First-principles data

Formula & Theory & Remark & Work of separation W$_{sep}$ [J/m²] \\
\hline
fcc Ag(111)/orthorhombic ThS$_{2}$(001) interface, coincidence cell 2 & r²SCAN+rVV10 & this method failed a lab check: work of separation & 0.962 \\